Computed values

crystal	symmetry	method	result
Zr₄Hf₂Sc	R3̄m	DFT-r2SCAN	conventional cell volume (hexagonal axes) 490.1 Å³; number of atoms in the cell 21
Nb₂ZnB₆	P6/mmm	BEEF-vdW	cell volume V 82.79 Å³; number of formula units Z 1
Ga5Sb4P	I-4	DFT-r2SCAN	cell volume V 536.8 Å³; number of atoms in the cell 20
Hg₉Cd₃S₁₀Se₂	Pm	Stillinger-Weber (force field)	conventional cell volume (24 atoms) 612.5 Å³
double perovskite NbLa₂LiO₆	-	DFT-r2SCAN	cell volume V (Z = 2) 257.2 Å³
Mn₆OF₁₁	Cm	r²SCAN+U	unit-cell volume (36 atoms) 458.6 Å³
Bi₂₃GdTeSe₂₉S₆	Cm	r²SCAN+rVV10	unit cell volume 3594 Å³; number of atoms in the cell 120
SnInMn	Pmmm	PET-OMat-S (machine-learned potential)	unit cell volume (Z = 2) 131.6 Å³
AgScGe₂	P4/nmm	HSE03	cell volume V (Z = 2) 145.6 Å³
Pd₃Zn₂O₈	C2/m	DFT-r2SCAN	unit cell volume (26 atoms) 292.2 Å³
ZnMgO₂	R3̄m	DFT-r2SCAN	unit cell volume (hexagonal axes) 114.1 Å³; number of formula units Z 3
Hg₃Te₂Cl₂	I2₁3	PBEsol+D3	volume of the conventional unit cell (Z = 4) 686.6 Å³
Al₂Li₂SiAs₄	Pnma	DFT-r2SCAN	volume of the unit cell 745.2 Å³; number of formula units Z 4
wurtzite BeO	P6₃mc	DFT (LDA)	unit-cell volume (4 atoms) 26.53 Å³
RbCsTeI₆	F4̄3m	PET-OMat-S (machine-learned potential)	volume of the conventional unit cell (36 atoms) 1740 Å³; volume per atom 48.33 Å³
Sn₄GePb₇	Cm	WC	conventional cell volume 916.7 Å³; number of formula units Z 2